Simulation summary

Ho2OSeF2 in P63/m, No. 176 was studied in DFT-r2SCAN, where its rms thermal displacement of F atoms parallel to c at 298 K equals 0.085 angstrom and its root-mean-square displacement of fluorine perpendicular to the c axis at 298 K equals 0.087 angstrom.
Sr2Cu3O4Cl2 in I4/mmm, No. 139 was studied in DFT-r2SCAN, where its rms thermal displacement of Cl atoms parallel to c at 298 K equals 0.132 angstrom and its root-mean-square displacement of chlorine perpendicular to the c axis at 298 K equals 0.118 angstrom.